{"compound": "trigonal CsScS2O8", "space_group": "P-3m1, trigonal", "method": "LDA", "remark": "doubtful", "hole effective mass m_h* harmonically averaged over directions [m₀]": 2.876}
{"compound": "monoclinic MgBeCd4Zn2Te8", "space_group": "Cm, monoclinic", "method": "HSE", "hole effective mass m_h* harmonically averaged over directions [m₀]": 0.310, "ΔE_mix vs. P3m1 MgCd2ZnTe4 and P3m1 BeCd2ZnTe4 [meV atom⁻¹]": -4.087}
{"compound": "zinc-blende CdSe", "method": "LDA", "hole effective mass m_h* harmonically averaged over directions [m₀]": 0.104, "Hill shear modulus [GPa]": 16.12, "VRH Young's modulus [GPa]": 44.36, "single-crystal elastic constant C11 [GPa]": 71.58, "single-crystal elastic constant C12 [GPa]": 53.46, "observed": "CdSe (F-43m): Young's modulus 53 GPa (film, on GaSb (211)B substrate, nanoindentation); CdSe (P63mc): hole mass 0.6 m_e (density-of-states), shear modulus 15.3 GPa"}
{"compound": "orthorhombic C2Cl4N3P", "space_group": "Cmcm, orthorhombic", "system": "-0.5% (001) biaxial strain", "method": "mBJ", "hole effective mass m_h* harmonically averaged over directions [m₀]": 2.277}
{"compound": "tetragonal AuAlGeSe4", "space_group": "I-4, tetragonal", "method": "TASK", "hole effective mass m_h* harmonically averaged over directions [m₀]": 1.377}
{"compound": "monoclinic CsRb2I3Br6", "space_group": "C2/m, monoclinic", "method": "HSE", "remark": "doubtful", "hole effective mass m_h* harmonically averaged over directions [m₀]": 1.510}
{"compound": "Rb2CaSe2O8", "space_group": "R-3m", "system": "-2.25% biaxial strain in the (0001) plane", "method": "GGA-PBEsol", "remark": "doubtful", "hole effective mass m_h* harmonically averaged over directions [m₀]": 2.921}
{"compound": "orthorhombic InGa3Al2P6", "space_group": "C222, orthorhombic", "method": "GGA-PBEsol", "hole effective mass m_h* harmonically averaged over directions [m₀]": 0.269, "Hill shear modulus [GPa]": 45.91, "VRH Young's modulus [GPa]": 116.1, "Poisson's ratio ν_H in the Hill approximation": 0.264, "empirically estimated Vickers hardness [GPa]": 6.932}